[r²SCAN+rVV10] BaAl2Te4 (barium aluminum telluride) (I422): mean Bader effective charge QB of Ba = 1.46 e, mean Bader effective charge QB of Al = 2.00 e, mean Bader effective charge QB of Te = -1.36 e